Computed values

With DFT-r2SCAN, we obtain for SrCu2 (P6/mmm) an energy above hull of 35 meV/atom, a cohesive energy of 3.23 eV/atom, a states at Fermi level of 0.37 per eV per atom, an unenhanced Sommerfeld coefficient of 2.64 mJ/(mol K²) and a density of 5.40 g/cm³.
Calculations on tetragonal ZrOS (P4/nmm) with r2SCAN, harmonic, at constant volume yield a harmonic heat capacity at 298 K by r2SCAN of 60.9 J/(mol K).
With PBEsol+DMFT, we obtain for Pt8Co2ZnHg (I4/mmm) an electronic heat capacity coefficient γ of 188.2 mJ/(mol K²).
With DFT-r2SCAN, we obtain for CuPt3 (Pmmm) a lowest optical phonon at the zone centre (negative if imaginary) of 66.08 cm⁻¹, a mean linear thermal expansion coefficient at 300 K of 10.13 10⁻⁶/K, a mean Grüneisen parameter at 300 K of 2.569, a heat capacity at constant pressure at 300 K of 102.04 J/(mol K) and an entropy at 298.15 K of 160.16 J/(mol K).
With r2SCAN+rVV10, we obtain for lithium hexahydroxoplatinate(IV) (Li2Pt(OH)6) (P-3) a vibrational entropy (50 K) of 10 J/(mol K), a vibrational entropy (100 K) of 39 J/(mol K), a vibrational entropy (200 K) of 114 J/(mol K), a vibrational entropy (298 K) of 184 J/(mol K), a vibrational entropy (600 K) of 356 J/(mol K) and a vibrational entropy (1000 K) of 507 J/(mol K).
With DFT-r2SCAN, we obtain for Zr2BiS (R3m) an energy above hull of 112 meV/atom, a cohesive energy of 5.21 eV/atom, a states at Fermi level of 0.59 per eV per atom, an unenhanced Sommerfeld coefficient of 5.60 mJ/(mol K²), a density of 8.12 g/cm³ and a formation energy with spin-orbit coupling of -1.042 eV/atom.
Calculations on SnCr₃N (P-4m2) with DFT-r2SCAN yield an isochoric heat capacity (50 K) of 27.0 J/(mol K), an isochoric heat capacity (100 K) of 64.5 J/(mol K), an isochoric heat capacity (200 K) of 97.0 J/(mol K), an isochoric heat capacity (298 K) of 109.5 J/(mol K), an isochoric heat capacity (600 K) of 120.5 J/(mol K) and an isochoric heat capacity (1000 K) of 123.0 J/(mol K).
Calculations on Pt3Ni2Au (P4/mmm) (at 10 GPa) with PBEsol+DMFT yield an electronic heat capacity coefficient γ of 35.730 mJ/(mol K²).
With PET-OMAD-S (machine-learned potential), we obtain for Sn₃Pt₄Ti₄Si (P-43m) a mean linear thermal expansion coefficient at 300 K of 7.694 10⁻⁶/K, a mean Grüneisen parameter at 300 K of 1.661, a heat capacity at constant pressure at 300 K of 281.6 J/(mol K) and an entropy at 298.15 K of 382.7 J/(mol K).
Calculations on Pt₇Pd₂CaSr₂ (R-3m) with DFT-r2SCAN yield an energy above hull of 40 meV/atom, a cohesive energy of 5.24 eV/atom, a states at Fermi level of 0.56 per eV per atom, an unenhanced Sommerfeld coefficient of 15.8 mJ/(mol K²), a density of 13.09 g/cm³ and a formation energy with spin-orbit coupling of -0.740 eV/atom.
With DFT-r2SCAN, we obtain for Sc₆Sb₃TeSe₂ (C2/m) an energy above hull of 46 meV/atom, a cohesive energy of 4.63 eV/atom, a states at Fermi level of 0.49 per eV per atom, an unenhanced Sommerfeld coefficient of 13.9 mJ/(mol K²), a density of 5.36 g/cm³ and a formation energy with spin-orbit coupling of -1.371 eV/atom.
With DFT-r2SCAN, we obtain for SnRhS (P2₁/c) an isochoric heat capacity (50 K) of 15.3 J/(mol K), an isochoric heat capacity (100 K) of 40.2 J/(mol K), an isochoric heat capacity (200 K) of 61.5 J/(mol K), an isochoric heat capacity (298 K) of 68.4 J/(mol K), an isochoric heat capacity (600 K) of 73.2 J/(mol K) and an isochoric heat capacity (1000 K) of 74.1 J/(mol K).
With PBEsol+DMFT, we obtain for Cr2Fe (Fmmm) an electronic heat capacity coefficient γ of 52.05 mJ/(mol K²).
With DFT-r2SCAN, we obtain for Ba2Zn4Ge3Si (P-4m2) an energy above hull of 24 meV/atom, a cohesive energy of 3.03 eV/atom, a states at Fermi level of 0.27 per eV per atom, an unenhanced Sommerfeld coefficient of 6.4 mJ/(mol K²) and a density of 6.10 g/cm³.
Calculations on MgZnGeO4 (P4122) with DFT-r2SCAN yield a vibrational entropy (50 K) of 3.5 J/(mol K), a vibrational entropy (100 K) of 19.6 J/(mol K), a vibrational entropy (200 K) of 65.1 J/(mol K), a vibrational entropy (298 K) of 109.2 J/(mol K), a vibrational entropy (600 K) of 210.7 J/(mol K) and a vibrational entropy (1000 K) of 295.4 J/(mol K).
With PBEsol+DMFT, we obtain for Pd₅Ti₃ (P4/mmm) ((001) biaxial strain, ε = +1.5%) an electronic heat capacity coefficient γ of 13.160 mJ/(mol K²).